Computed values

At the r2SCAN+rVV10 level, BaLaBi2S6 [P21/c] shows a Ba 5p PDOS per atom integrated over occupied states of 6.0, an occupied Ba 5p band center relative to the valence band maximum of -12.95 eV, a La 5d PDOS per atom integrated over occupied states of 1.7, a La 4f PDOS per atom integrated over occupied states of 0.2, an occupied La 4f band center relative to the valence band maximum of -2.05 eV and a Bi 6s PDOS per atom integrated over occupied states of 1.9. According to PBEsol, the (100) surface plane of orthorhombic CuFrO [Cmcm] (thickness t = 12.2 Å) has a computed band gap of 0.6 eV. According to r2SCAN+SOC, orthorhombic ZnBaOSe [Cmcm] has a r2SCAN gap with SOC of 2.38 eV. According to r2SCAN with HSE06 band edges, a C self-interstitial in 15R-SiC [R3m] has a number of singly occupied orbitals in the +2 charge state of 0.00, a number of singly occupied orbitals in the +1 charge state of 1, a number of singly occupied orbitals in the 0 charge state of 2 and a number of singly occupied orbitals in the -1 charge state of 1. At the r2SCAN level, hexagonal PdNiPt8La2 [P6/mmm] shows a near-Fermi-level density of states (DOS, window half-width ≈ 0.4 eV) of 0.682 states/eV per atom and an energy relative to the ordered P-6m2 structure of -17.81 meV/atom. According to r2SCAN, K in contact with β-Ga2O3(001) has a γ_int of -0.74 J/m^2. According to MS-PBEl, tetragonal AlZnRh2 [P4/mmm] has a formation energy of -0.8 eV/atom. According to r2SCAN+U+rVV10, monoclinic MoPbCl6 [C2/c] has a maximum sphere-projected spin moment of 1.43 Bohr magnetons, a mean spin splitting ⟨ΔE_s⟩ of the filled bands (topmost 1 eV) of 0.042 eV, a mean spin-splitting energy over the first 1 eV of the unoccupied bands of 0.023 eV and an E(best non-AM order) − E(best AM order) of 0.5 meV per magnetic atom. According to r2SCAN+rVV10, orthorhombic Ta5B6(010) on monoclinic LuNbO4(010) has a shortest film–substrate distance of 2.04 Å. At the r2SCAN+rVV10 with HSE06 band edges level, aragonite-type LaBO3(100) covered by tetragonal TiAl3(112) (remark: this method failed a lab check: a barrier's change between two metals on one substrate) shows an n-type Schottky barrier of 2.20 eV and a p-type Schottky barrier of 4.53 eV. According to r2SCAN+SOC, electrons in the conduction band of tetragonal CuCaSF [P4/nmm] has a maximum S²σ/τ at 300 K of 2.5 ×10¹⁰ W/(m K² s), a maximum S²σ/τ at 600 K of 6.8 ×10¹⁰ W/(m K² s) and a maximum S²σ/τ at 900 K of 12 ×10¹⁰ W/(m K² s). At the r2SCAN level, Ca2InTaO6 [P21/c] shows a mean sound velocity (Debye average) of 4.09 km s⁻¹, a fastest elastic wave speed in any crystal direction of 6.89 km s⁻¹, a minimum acoustic velocity v_min over all propagation directions of 3.48 km s⁻¹, a polycrystalline specific acoustic impedance ρv_L of 41.7 MRayl and a Cahill–Watson–Pohl κ_L,min at T = 300 K of 1.19 W m⁻¹ K⁻¹. According to r2SCAN, Co20Si3B6 [Fm-3m] has a formation energy of -0.2 eV/atom. According to optPBE-vdW, hexagonal BaHOCl [P63mc] has a formation energy of -2.3 eV/atom. In experiments on BaCl2Ba(OH)2 (phase not stated), the formation enthalpy is -1824.4 kJ/mol (298 K). At the r2SCAN+U level, triclinic V3Ba2F12 [P-1] shows a formation energy of -3.6 eV/atom. According to PBEsol, rhombohedral Al3In2As3P2 [R3m] has a lowest optical-branch frequency at the BZ center (negative for an imaginary mode) of 40.59 1/cm. At the HSE06 level, Sc3InN4 [I4/mmm] (at 3 GPa) shows a computed band gap of 1.6 eV. According to r2SCAN, cubic Ti2C [Fd-3m] has an imaginary dielectric function ε_2 (interband only) at 3 eV of 8.8 and an imaginary dielectric function ε_2 (interband only) at 5 eV of 8.9. At the a dielectric-dependent hybrid+SOC level, the KTaO3–SrZr0.75Ge0.25O3 heterointerface (substrate: SrZr0.75Ge0.25O3(001)) (remark: this method failed a lab check: barrier for electrons) shows a CBO (second layer − the first layer) of 2.170 eV. At the r2SCAN level, monoclinic Al3Mo2V4C3 [C2/c] shows an imaginary dielectric function ε_2 (interband only) at 0.5 eV of 53, an imaginary dielectric function ε_2 (interband only) at 0.75 eV of 25, an imaginary dielectric function ε_2 (interband only) at 1 eV of 18, an imaginary dielectric function ε_2 (interband only) at 1.25 eV of 17, an imaginary dielectric function ε_2 (interband only) at 1.5 eV of 21 and an imaginary dielectric function ε_2 (interband only) at 2 eV of 14. At the r2SCAN level, LaIn2Ge2 [P-3m1] shows an absorption cross section per unit volume of a small sphere in water from 400 to 700 nm of 12 μm²/μm³ and an absorption cross section per unit volume of a small sphere in water from 700 to 1350 nm of 4.3 μm²/μm³. At the r2SCAN level, the (10-10) surface plane of hexagonal Al6FeSi2 [P-62m] (thickness t = 17.3 Å) shows an E_surf of 0.8 J/m^2. At the r2SCAN level, hexagonal ZnAuNb4C2 [P-6m2] shows an electronic density of states N(E_F) with SO coupling of 0.53 per eV per atom. According to PBEsol, Zn8SeTe7 [P-4m2] has a Θ_D (elastic) of 229.6 K.